Computed values

* Hf6Tl3C4 (0001) (P-6m2, #187): r²SCAN E_vac − E_F 4.37 eV
* Ti5C4O (R-3m), (10-11) surface, ending in Ti over C, Ti, Ti, C and C: r²SCAN E_vac − E_F 3.66 eV
* Ti2In2N (10-11) (R-3m, #166), Ti termination above N: r²SCAN E_vac − E_F 3.35 eV
* Sc2CoAl8 (001) (P4/mmm, #123), 2 Al termination above Co: r²SCAN E_vac − E_F 4.05 eV
* RuP3 (P-1), (001) surface, 3.6 Å film: r²SCAN E_vac − E_F 5.18 eV
* TaPd2Pt (I4/mmm), (001) surface: r²SCAN E_vac − E_F 4.24 eV
* ZrCuSn2 (101) (P4/nmm, #129), Sn termination above CuSn: r²SCAN E_vac − E_F 4.65 eV
* Sc3SbN2 (10-12) (P63/mmc, #194): r²SCAN+rVV10 E_vac − E_F 3.31 eV
* PbTe3 (110) (P4/nmm, #129), PbTe3 termination above PbTe3: r²SCAN+rVV10 E_vac − E_F 4.55 eV
* Th3In2C (010) (Cmmm, #65): r²SCAN E_vac − E_F 4.34 eV
* LaCu3 (0001) (R-3m, #166): r²SCAN+rVV10 E_vac − E_F 2.64 eV
* Ca2Mg2Cu (11-20) (R-3m, #166), 10.4 Å film: r²SCAN E_vac − E_F 3.34 eV
* ZnSn2Sb2 (112) (I41/amd, #141): r²SCAN+rVV10 E_vac − E_F 4.83 eV
* HfPd5In4 (110) (P4/mmm, #123), 4.7 Å film: r²SCAN E_vac − E_F 4.34 eV
* V5GaAl2, (100) film, about 9 Å thick ({110} on the underlying tetragonal axes), with Zn for the outermost Al: HSE E_vac − E_F 4.33 eV
* NbFe6Al5 (Immm), (011) surface, ending in Fe over Al, Fe and Nb: r²SCAN E_vac − E_F 4.27 eV
* CoPt2Ni (R-3m), (11-20) surface, 5.3 Å film: HISS E_vac − E_F 4.60 eV
* Co2Pt (001) (I41/amd, #141), 5.5 Å film: N12 E_vac − E_F 4.74 eV
* CoPd7 (I4/mmm), (001) surface, ending in 2 Pd over 2 Pd and CoPd: r²SCAN E_vac − E_F 5.11 eV
* TmNiGa (100) (Pnma, #62), Tm termination above Ga: r²SCAN E_vac − E_F 2.88 eV
* BaMgInAl2 (Imm2), (011) surface, ending in Mg over In: r²SCAN E_vac − E_F 3.82 eV
* lacunar spinel Ti4GaS8 (001), 4.9 Å film: DFT-LDA E_vac − E_F 4.93 eV
* CaCo4Sn6 (I-42m), (001) surface, 13.9 Å film: r²SCAN+rVV10 E_vac − E_F 4.65 eV
* Zr4GaN2 (001) (Cmcm, #63), Zr termination above N: r²SCAN E_vac − E_F 3.58 eV
* Ca2Pt2Cd (Immm), (011) surface, ending in Cd over Pt: r²SCAN E_vac − E_F 3.64 eV
* V3Mo3Al (001) (P-1, #2), 11.4 Å film: HSE E_vac − E_F 4.44 eV
* Zr8N5 (001) (P-4m2, #115), ZrN termination above Zr: r²SCAN E_vac − E_F 3.17 eV
* Fe4Ni5 (100) (I4/mmm, #139), 7.5 Å film: HISS E_vac − E_F 3.97 eV
* Sr2Pd2Sb (021) (C2/c, #15): r²SCAN+rVV10 E_vac − E_F 3.16 eV
* Co3Zn (R-3m), (11-20) surface, 3.8 Å film: GGA-PBEsol E_vac − E_F 4.25 eV
* GaAl5 (P-6m2), (11-20) surface, 7.1 Å film: HSE E_vac − E_F 4.13 eV
* Sc2NiGa, (110) film, about 9 Å thick (on the ordered crystal's own axes): GGA-PBEsol E_vac − E_F 3.75 eV